{"formula": "tetragonal AgCuHgGeSe4", "sg": "I-4", "xc": "DFT-PBEsol", "remark": "doubtful", "lattice thermal conductivity κ⊥ (normal to c) at 300 K [W/(m·K)]": 1.033}